PBEsol, with HSE06's band energies gives trigonal Mg2Al2Se4S in P3m1 (carriers: holes) an acoustic phonons' share of the holes' resistance, to the nearest 5% of 5 % and a holes' density-of-states mass on HSE06's bands of 1.19 mₑ. PBEsol, with HSE06's band energies gives trigonal MgAl2Si4C6 in P-3m1 (carriers: holes) an acoustic phonons' share of the holes' resistance, to the nearest 5% of 20 % and a holes' density-of-states mass on HSE06's bands of 5.21 mₑ. PBEsol, with HSE06's band energies gives AlN in F-43m an acoustic phonons' share of the holes' resistance, to the nearest 5% of 80 %, a momentum relaxation time of holes of 20 fs, a hole mobility from full matrix elements, along the best axis of 26 cm²/(V s), a size of the Seebeck coefficient with 10¹⁸ holes per cm³, by that model of 700 μV/K, a holes' density-of-states mass on HSE06's bands of 7.01 mₑ and a weighted hole mobility, the mobility times the density-of-states mass to the power 3/2 of 480 cm²/(V s).